1. cadmium bromide CdBr (C2/m): r2SCAN+rVV10 formation energy relative to the convex hull 63 meV atom⁻¹, E_coh per atom 2.13 eV atom⁻¹, density 5.47 g/cc
2. Nb7Ni6 (R-3m): r2SCAN magnetic moment 0.1 μ_B/atom